Computed values

We ran r²SCAN on Ca2AuGa3 (space group Cm) (uniaxially strained by -2.4% along [001]) and found that its longest distance from Ga to its first shell of neighbours is 3.318 Å and its mean transverse strain is 0.485 %.